First-principles data

SrMg3O4 (Cmmm) (in the CaMg3O4 lattice) was studied in mBJ, where its computed bandgap energy equals 5.8 eV. KUS2 (R-3m) was studied in hybrid DFT (HSE06), where its computed bandgap energy equals 0.1 eV. Zr3S4Te2 (C2/m) was studied in rVV10, where its computed bandgap energy equals 0.0 eV. Within vdW-DF-cx, Cd6S5Se (P31m) is found to have a computed bandgap energy of 1.1 eV. Within DFT (r2SCAN), Ba2MgZn4Ge3 (P-4m2) is found to have a computed bandgap energy of 0.0 eV. Within DFT (r2SCAN), Cu3Au-type CrPt3 ((001) in-plane biaxial strain of -0.75%) is found to have a computed bandgap energy of 0.0 eV. Sc3Zr5 (Pmm2) was studied in DFT (r2SCAN), where its computed bandgap energy equals 0.0 eV. Within DFT (r2SCAN), Mg4Pt2Au3 (C2/m) is found to have a computed bandgap energy of 0.0 eV. Sc4SbPSe2 (P2/m) was studied in DFT (r2SCAN), where its computed bandgap energy equals 0.0 eV. Within hybrid DFT (HSE06), CaCu3Ga2Ta2O12 (Pn-3) is found to have a computed bandgap energy of 3.8 eV. Within hybrid DFT (HSE06), Ba2RhNi (R3m) is found to have a computed bandgap energy of 0.0 eV. Within hybrid DFT (HSE06), AgCr5S8 (P21/m) is found to have a computed bandgap energy of 1.3 eV.